Simulation summary

Calculations on Ba2MgZn [No. 225] with r2SCAN yield an absorption of a small sphere in water (400 to 700 nm) of 32 μm²/μm³ and an absorption of a small sphere in water (700 to 1350 nm) of 9.8 μm²/μm³.

Calculations on Sb3AsS3 [No. 166] ((0001) biaxial strain, ε_∥ = +1.5%, ε_⊥ = 0) with r²SCAN+D3(BJ) yield a mean distance to the nearest neighbour of 2.717 Å, a shortest distance from Sb to its first shell of neighbours of 2.673 Å and a longest distance from Sb to its first shell of neighbours of 2.908 Å.

Calculations on Ba4BiScTi4O15 [Cmmm] with r2SCAN yield an energy above hull of 55 meV/atom, a cohesive energy of 6.22 eV/atom, a density of 6.39 g/cm³ and a formation energy with spin-orbit coupling of -3.166 eV/atom.

With r²SCAN+rVV10 with HSE06 band edges, we obtain for R-3 CaPdF6(01-12) on I-42d CuGaS2(101) a valence offset (film less substrate) of -3.02 eV and a conduction offset (film less substrate) of -0.770 eV.

With r2SCAN, we obtain for the (112) surface of AgPd(SO4)2 [C2/m] (ending in O over O, from the bulk band edges) a surface electron affinity of 7.2 eV.

With r²SCAN+rVV10, we obtain for B1 thorium monoarsenide a reflectance (450 nm) of 28 %, a reflectance (550 nm) of 20 %, a reflectance (633 nm) of 19 % and a reflectance (650 nm) of 19 %.

With HSE06 + spin-orbit coupling, we obtain for n-type conduction in ScAlTeO6 [No. 163] a highest power factor over relaxation time (300 K) of 14 ×10¹⁰ W/(m K² s), a highest power factor over relaxation time (600 K) of 32 ×10¹⁰ W/(m K² s) and a highest power factor over relaxation time (900 K) of 47 ×10¹⁰ W/(m K² s).

With r2SCAN, we obtain for barium hexafluoronickelate(IV) [No. 166] a lattice constant a of 7.320 Å, a lattice constant c of 6.965 Å, a density of 4.778 g/cm³ and a mean distance to the nearest neighbour of 1.904 Å.

With r2SCAN, we obtain for MgPt2Zn5 [No. 71] (remark: elastically unstable) an elastic constant (C44) of -14.7 GPa, an elastic constant (C55) of 45.3 GPa and an elastic constant (C66) of 19.7 GPa.

With r2SCAN, we obtain for La3Co2Ge7 [No. 65] an elastic constant (C44) of 43.4 GPa, an elastic constant (C55) of 64.7 GPa and an elastic constant (C66) of 45.4 GPa.

With r²SCAN+rVV10, we obtain for SrPmAgTe3 [No. 11] (remark: 4f levels left out) an energy above hull of 0.0 meV/atom, a density of 6.18 g/cm³ and a formation energy with spin-orbit coupling of -1.421 eV/atom.

Calculations on In2GaAl3As4Sb2 [No. 8] with MS2 (remark: doubtful: it includes the strain energy of another functional's geometry) yield an energy of mixing from In3Al3As4Sb2 and Ga3Al3As4Sb2 in the Cm structure of 19.85 meV/atom.

With r2SCAN, we obtain for LaY7O12 [No. 24] a rms displacement at 298 K (O, a) of 0.077 Å, a rms displacement at 298 K (O, b) of 0.077 Å and a rms displacement at 298 K (O, c) of 0.077 Å.

Calculations on a TaGe2/α-Ga2O3 (0001) Schottky contact with r²SCAN with HSE06 band edges (remark: this method failed its lab check) yield an electron barrier of 1.02 eV and a hole barrier of 3.60 eV.

With r2SCAN, we obtain for Sr3CaIr2O9 [No. 164] a density of 6.92 g/cm³, an energy above competing phases of 38 meV/atom, a cohesive energy of 5.29 eV/atom and a states at Fermi level of 0.15 per eV per atom.

With r²SCAN+U, we obtain for KLiPu2Cl8 [No. 10] a net moment of 0.0 μB per atom.